DFT results

SevenNet-0 (machine-learned potential) gives SiGeO$_4$ in #186 a unit cell volume of 229.6 Å³ and a number of formula units Z of 2.

PET-OMat-S+D3(BJ) (machine-learned potential) predicts that TiZrPbSrO$_6$ in #216 has a unit cell volume of 527.9 Å³, a number of atoms in the cell of 40 and a volume per atom of 13.20 Å³.

DFT (LDA) gives alpha-GeS a unit cell volume of 153.5 Å³ and a number of formula units Z of 4.

DFT (r2SCAN) predicts that La2YCuO5 in P21/m has a unit cell volume of 290.5 Å³ and a number of atoms in the cell of 18.

rSCAN predicts that TiHfGe$_2$O$_8$ in #82 has a unit cell volume of 237.2 Å³, a number of atoms in the cell of 24 and a volume per atom of 9.885 Å³.

r²SCAN+D3(BJ)-ATM gives NbTa$_2$K$_3$S$_9$ in #123 a unit cell volume of 337.7 Å³ and a number of formula units Z of 1.

MACE-MPA-0 (machine-learned potential) predicts that SnHfSr$_2$O$_6$ in #124 has a unit cell volume of 276.1 Å³ and a number of formula units Z of 2.

DFT (r2SCAN) gives beta-GaS in #194 a unit cell volume (Z = 4) of 180.5 Å³ and a volume per atom of 22.56 Å³.

r²SCAN+rVV10 gives WMo2STe4Se in Cm a unit cell volume of 433.0 Å³ and a number of atoms in the cell of 18.

DFT-PBEsol predicts that KCs$_3$H$_4$S$_4$ in #160 has a unit cell volume (hexagonal axes) of 1013 Å³ and a number of formula units Z of 3.

DFT-PBEsol predicts that Ni3In4 in I4/mmm has a unit cell volume (Z = 2) of 228.0 Å³.

PET-OMat-S (machine-learned potential) gives Ba2Ga3Sn in Pmm2 a unit cell volume (6 atoms) of 186.6 Å³.

DFT (r2SCAN) gives SnTi$_2$SiO$_8$ in #44 a unit cell volume (24 atoms) of 244.2 Å³.

vdW-DF3-opt2 predicts that Li$_3$SbSe$_3$S in #8 has a unit cell volume (16 atoms) of 385.4 Å³.

DFT-PBEsol gives Cr$_2$TiCN$_2$ in #156 a unit cell volume (Z = 1) of 50.76 Å³ and a volume per atom of 8.461 Å³.

DFT (r2SCAN) predicts that Ti$_2$ZrC in #166 has a unit cell volume (hexagonal axes, 24 atoms) of 375.6 Å³.